{"formula": "Cu4Al", "sg": "P2_13", "xc": "r²SCAN", "superconducting temperature at other mu star (0.10) [K]": 0.00, "superconducting temperature at other mu star (0.16) [K]": 0.00}
{"formula": "La2Th", "sg": "I4/mmm", "xc": "r²SCAN", "states at the Fermi level per eV per atom of its element (La 5d)": 0.79, "states at the Fermi level per eV per atom of its element (La 4f)": 0.087, "states at the Fermi level per eV per atom of its element (Th 6d)": 0.55, "states at the Fermi level per eV per atom of its element (Th 5f)": 0.25}
{"formula": "ScIn2F5", "sg": "C2/c", "xc": "r²SCAN", "volume [Å³ per atom]": 18}
{"formula": "V2WMoC3", "sg": "Cm", "xc": "r²SCAN", "field gradient Vzz (W) [×10²¹ V/m²]": -10.7, "field gradient's asymmetry (W)": 0.28, "field gradient Vzz (Mo) [×10²¹ V/m²]": -3.35, "field gradient's asymmetry (Mo)": 0.78, "quadrupole coupling size (Mo) [MHz]": 1.78, "highest NQR line (Mo) [MHz]": 0.489}
{"formula": "hafnium zirconate (HfZrO4)", "sg": "P-1", "case": "Hf interstitial", "xc": "DD-RSH-CAM", "remark": "further charges may be stable", "transition level above valence band (+1/0) [eV]": 5.41, "transition level below conduction band (+1/0) [eV]": 1.10}
{"formula": "Mn5O8", "sg": "C2/m", "case": "at 300 K", "xc": "r2SCAN+U", "frequency below which heat is carried in 100 nm grains (50%) [cm-1]": 107, "frequency below which heat is carried in 100 nm grains (90%) [cm-1]": 293}
{"formula": "Sc4Ti2Ga3N3", "sg": "C2/c", "xc": "r²SCAN", "resistivity times mean free path along worst axis [×10⁻¹⁶ Ω m²]": 79.2}
{"formula": "(103)-oriented Ca2SnSe3 surface", "sg": "Immm", "case": "outermost layer Ca2SnSe3, subsurface Ca2SnSe3, from the bulk band edges", "xc": "r2SCAN+rVV10", "surface ionization energy [eV]": 4.0}